MoO₄W (P4̄2₁m)
functional: PBEsol+DMFT
γ: 2.940 mJ/(mol K²)

GdNiP₂ (P4/nmm)
functional: PBEsol+DMFT
γ: 9.552 mJ/(mol K²)

LaRh2O6 (P-31m), -2.4% biaxial strain in the (10-10) plane
functional: PBEsol+DMFT
γ: 48.735 mJ/(mol K²)

AgAu₃Sc₂ (P4mm)
functional: DFT (r2SCAN)
ΔE_hull: 0.0 meV per atom
cohesive energy per atom: 4.28 eV/atom
density of states at the Fermi level: 0.32 per eV per atom
band value of the electronic specific heat coefficient: 4.56 mJ/(mol K²)
calculated density: 11.89 g/cc
formation energy with SOC: -0.767 eV/atom

C₆LaMn₁₂ (R3̄m)
functional: DFT (r2SCAN)
ΔE_hull: 142 meV per atom
cohesive energy per atom: 4.63 eV/atom
density of states at the Fermi level: 0.34 per eV per atom
band value of the electronic specific heat coefficient: 15.4 mJ/(mol K²)
calculated density: 6.98 g/cc

NaBaPdH3 (P63/mmc)
functional: DFT (r2SCAN)
C_v(50 K): 41.4 J/(mol K)
C_v(100 K): 67.8 J/(mol K)
C_v(200 K): 94.8 J/(mol K)
C_v(298 K): 108.6 J/(mol K)
C_v(600 K): 129.6 J/(mol K)
C_v(1000 K): 140.4 J/(mol K)

In₂MgRh₂ (Imma)
functional: DFT (r2SCAN)
ΔE_hull: 11 meV per atom
cohesive energy per atom: 4.00 eV/atom
density of states at the Fermi level: 0.28 per eV per atom
band value of the electronic specific heat coefficient: 3.35 mJ/(mol K²)
calculated density: 8.13 g/cc

Ca2AgN (Cmcm), temperature: 300
functional: self-consistent phonons (a learned potential corrected by r²SCAN, on DFT's structure as the potential relaxed it when warm)
lattice vibrational entropy at T = 300 K (SCPH, ML force field corrected to r2SCAN): 126.4 J/(mol K)
onset temperature of phonon stability (SCPH, ML potential corrected to r²SCAN): 50 K
lattice anharmonicity σ at 300 K (SCPH with an r²SCAN-corrected force field, zero-point effects omitted): 0.26

Co₃Hf₂Mn (R3̄m), biaxially strained by -1.5% in the (0001) plane, cell otherwise fixed
functional: PBEsol+DMFT
γ: 44.616 mJ/(mol K²)

YbTcRhSi2 (I-4m2)
functional: DFT (r2SCAN)
ΔE_hull: 0.0 meV per atom
cohesive energy per atom: 5.49 eV/atom
density of states at the Fermi level: 1.02 per eV per atom
band value of the electronic specific heat coefficient: 12.05 mJ/(mol K²)
calculated density: 8.51 g/cc
formation energy with SOC: -0.888 eV/atom

AlNi₉Ta₂ (P4/mmm)
functional: DFT (r2SCAN)
ΔE_hull: 44 meV per atom
cohesive energy per atom: 5.46 eV/atom
density of states at the Fermi level: 0.62 per eV per atom
band value of the electronic specific heat coefficient: 17.5 mJ/(mol K²)
calculated density: 10.86 g/cc
formation energy with SOC: -0.351 eV/atom

La3Fe2Ge4 (C2/m)
functional: PBEsol+DMFT
γ: 26.640 mJ/(mol K²)

Pt₇Sb crystal
functional: DFT (r2SCAN)
excess volume relative to the pure elements: -8.23 %
heat of formation: -76.00 kJ/mol
reaction energy for formation from competing phases: 15.2 kJ/mol

Ti6Sn2N (P-3m1)
functional: PBEsol+DMFT at 600 K with a fixed double counting
DMFT magnetic-ion character of the band-edge states (lesser of the two edge values, 0 if there is no gap or a broad band defines it): 0.00 %
electronic heat capacity coefficient by DMFT: 26.64 mJ/(mol K²)

Ce2ReN3 (Immm)
functional: DFT (r2SCAN)
ΔE_hull: 0.0 meV per atom
cohesive energy per atom: 6.30 eV/atom
density of states at the Fermi level: 0.56 per eV per atom
band value of the electronic specific heat coefficient: 7.92 mJ/(mol K²)
calculated density: 10 g/cc
formation energy with SOC: -1.327 eV/atom

WPd2Cd (R-3m)
functional: PBEsol+DMFT
γ: 5.888 mJ/(mol K²)

CrS₃Sn (P2₁/m)
functional: r²SCAN+rVV10
ΔE_hull: 76 meV per atom
cohesive energy per atom: 4.00 eV/atom
density of states at the Fermi level: 0.07 per eV per atom
band value of the electronic specific heat coefficient: 0.85 mJ/(mol K²)
calculated density: 4.35 g/cc
formation energy with SOC: -0.711 eV/atom

Cs₂HgSiTe₄ (C2)
functional: r²SCAN+rVV10, harmonic, at constant volume
harmonic vibrational heat capacity at 298 K calculated with r2SCAN: 192.8 J/(mol K)

Al₃CaPt (Pnma)
functional: DFT (r2SCAN)
ΔE_hull: 68 meV per atom
cohesive energy per atom: 4.47 eV/atom
density of states at the Fermi level: 0.28 per eV per atom
band value of the electronic specific heat coefficient: 3.30 mJ/(mol K²)
calculated density: 5.43 g/cc
formation energy with SOC: -0.761 eV/atom

Heusler Fe₂GaTi, (110)-oriented surface, 6.1 Å slab
functional: PBEsol+DMFT
γ: 36.828 mJ/(mol K²)

AgAl₂Ni (Fm3̄m)
functional: PBEsol+DMFT
γ: 2.312 mJ/(mol K²)

Sc3Ni4Si4 (Immm)
functional: DFT (r2SCAN)
ΔE_hull: 63 meV per atom
cohesive energy per atom: 5.29 eV/atom
density of states at the Fermi level: 0.50 per eV per atom
band value of the electronic specific heat coefficient: 13.0 mJ/(mol K²)
calculated density: 5.03 g/cc

Pd₃Se (Cmcm)
functional: DFT (r2SCAN)
ΔE_hull: 20 meV per atom
cohesive energy per atom: 3.90 eV/atom
density of states at the Fermi level: 0.26 per eV per atom
band value of the electronic specific heat coefficient: 2.44 mJ/(mol K²)
calculated density: 9.93 g/cc

Ni₃ScSi₂ (C2/m)
functional: DFT (r2SCAN)
ΔE_hull: 7 meV per atom
cohesive energy per atom: 5.31 eV/atom
density of states at the Fermi level: 0.50 per eV per atom
band value of the electronic specific heat coefficient: 7.14 mJ/(mol K²)
calculated density: 5.90 g/cc